DFT results

Crystal; Space group; Theory; Result
Pd2TiO6; P4_2/mnm; HSE06; calculated smallest direct band-gap energy Eg,dir 1.73 eV
EuAl2O(BO3)2; R32; HSE06; calculated smallest direct band-gap energy Eg,dir 2.83 eV
Cs2LiYbI6; Fm-3m; HSE06; calculated smallest direct band-gap energy Eg,dir 1.29 eV
LaAmI4; C2/c; r²SCAN+rVV10; "calculated smallest direct band-gap energy Eg,dir 0.41 eV; calculated energy gap including spin-orbit interaction 0.41 eV"
Mn3Cr(PO4)4; P-1; r²SCAN+U; calculated smallest direct band-gap energy Eg,dir 1.08 eV
Ba2ZrTiS6; R-3m; r2SCAN; calculated smallest direct band-gap energy Eg,dir 0.17 eV
Rb2SnBrCl5; I4mm; HSE06; "calculated smallest direct band-gap energy Eg,dir 3.30 eV; calculated energy gap including spin-orbit interaction 3.19 eV; calculated minimum direct band gap with spin-orbit coupling 3.19 eV"
K2UOS3; Immm; r²SCAN+rVV10; "calculated smallest direct band-gap energy Eg,dir 0.91 eV; calculated energy gap including spin-orbit interaction 0.58 eV"
KScMo2O8; P-3m1; HSE06; "calculated smallest direct band-gap energy Eg,dir 5.19 eV; calculated energy gap including spin-orbit interaction 5.17 eV"
Na2SO3; P-3; HSEsol; calculated smallest direct band-gap energy Eg,dir 6.70 eV
LaBO3; Pmma; HSE06; "calculated smallest direct band-gap energy Eg,dir 6.19 eV; calculated energy gap including spin-orbit interaction 6.19 eV"
Al4GeAs2Se; P-42m; r2SCAN; calculated smallest direct band-gap energy Eg,dir 1.02 eV
C7H12INO; P-1; r²SCAN+rVV10; "calculated smallest direct band-gap energy Eg,dir 3.65 eV; calculated energy gap including spin-orbit interaction 3.53 eV"
Cs3ZnBr5; I4/mcm; r²SCAN+rVV10; calculated smallest direct band-gap energy Eg,dir 4.38 eV
SrPbF6; Fm-3m; HSE06; "calculated smallest direct band-gap energy Eg,dir 6.11 eV; calculated energy gap including spin-orbit interaction 6.03 eV; calculated minimum direct band gap with spin-orbit coupling 6.13 eV"
CuCrV4O12; C2; HSE06; calculated smallest direct band-gap energy Eg,dir 1.50 eV
YI3; R-3c; HSE06; calculated smallest direct band-gap energy Eg,dir 3.60 eV
lithiophilite (LiMnPO4); -; HSE06; calculated smallest direct band-gap energy Eg,dir 5.52 eV
TaBr2F2; Immm; HSE06; "calculated smallest direct band-gap energy Eg,dir 3.22 eV; calculated energy gap including spin-orbit interaction 3.01 eV; calculated minimum direct band gap with spin-orbit coupling 3.17 eV"
YAuO3; Pbcm; HSE06; "calculated smallest direct band-gap energy Eg,dir 3.77 eV; calculated energy gap including spin-orbit interaction 3.74 eV; calculated minimum direct band gap with spin-orbit coupling 3.74 eV"
BaCo2O4; Cmc2_1; HSE06; "calculated smallest direct band-gap energy Eg,dir 2.86 eV; mass per unit volume 4.99 g/cm³; signed distance to the hull of all other phases (positive above) 5 meV/atom"
GeAs2Te4; R-3m; HSE06+D3; "calculated smallest direct band-gap energy Eg,dir 0.37 eV; calculated energy gap including spin-orbit interaction 0.08 eV"
PaI2Br2; Pbam; HSE06; calculated smallest direct band-gap energy Eg,dir 2.32 eV
BaYCuTeSe2; Cmcm; r²SCAN+rVV10; "calculated smallest direct band-gap energy Eg,dir 1.12 eV; calculated energy gap including spin-orbit interaction 0.88 eV"